{"compound": "PbCl2", "space_group": "P6_3mc", "method": "DFT-LDA", "remark": "doubtful: it relaxed to a cell whose proportions differ from the given one's by over 8%", "volume of the conventional unit cell (Z = 2) [Å³]": 163.1, "volume per atom [Å³]": 27.18}
{"compound": "CsYS2", "space_group": "R-3m", "method": "r2SCAN+rVV10", "volume of the conventional unit cell (hexagonal axes, Z = 3) [Å³]": 343.9}